Computed values

Crystal & Symmetry & Theory & Remark & Result \\
\hline
ClHfN$_2$Y & P3m1 & r2SCAN meta-GGA & - & total spin moment per formula unit 0.00 μB \\
CuS$_6$ScTi$_2$ & P$\bar{3}$1m & r2SCAN+rVV10 & - & net magnetic moment 0.00 μB per formula unit \\
L21 AlHfNi$_2$ & - & DFT (PBE) & - & magnetic moment per formula unit 0.00 μB \\
MnPt$_6$Zr & P4/mmm & r2SCAN meta-GGA & the magnetic order is undecided & magnetic moment 4.97 μB per formula unit \\
LaRu4P12 & Im-3 & optB86b-vdW & - & magnetic moment 0.00 μB per formula unit \\
B$_2$Co$_2$GdNi & Cmmm & r2SCAN meta-GGA & the magnetic order is undecided & magnetic moment per formula unit 7.1 μB \\
InNaS$_4$Sn & P2/m & DFT (PBE) & - & total magnetic moment 0.00 μB per formula unit \\
Fe$_4$Os$_2$Si$_3$Ti$_3$ & I4/mmm & r2SCAN meta-GGA & - & magnetic moment per formula unit 0.00 μB \\